{"formula": "orthorhombic P2Sr2Zn", "sg": "Ibam", "case": "excess electron self-trapped as a small polaron", "xc": "r2SCAN+rVV10", "remark": "no self-trapped carrier was found", "stabilisation energy of the self-trapped state [eV]": 0.00}
{"formula": "monoclinic Ge2O6Zr", "sg": "C2/c", "case": "self-trapped hole polaron", "xc": "r2SCAN", "stabilisation energy of the self-trapped state [eV]": 0.86, "energy level above the valence band maximum [eV]": 2.84, "energy cost of the lattice distortion [eV]": 1.95, "barrier height for site-to-site hopping [eV]": 0.32}
{"formula": "monoclinic O6RhSbSr2", "sg": "P21/c", "case": "self-trapped hole polaron", "xc": "r2SCAN", "stabilisation energy of the self-trapped state [eV]": 0.08, "energy level above the valence band maximum [eV]": 0.37, "energy cost of the lattice distortion [eV]": 0.29}
{"formula": "orthorhombic CuSe3ThTl", "sg": "Cmcm", "case": "self-trapped hole polaron", "xc": "r2SCAN+rVV10", "remark": "no self-trapped carrier was found", "stabilisation energy of the self-trapped state [eV]": 0.00}
{"formula": "hexagonal BO3SbSr3", "sg": "P63/mmc", "case": "self-trapped hole polaron", "xc": "r2SCAN", "stabilisation energy of the self-trapped state [eV]": 0.32}
{"formula": "triclinic MgO7S2", "sg": "P-1", "case": "self-trapped hole polaron", "xc": "r2SCAN", "stabilisation energy of the self-trapped state [eV]": 1.07, "energy level above the valence band maximum [eV]": 2.63, "energy cost of the lattice distortion [eV]": 1.56}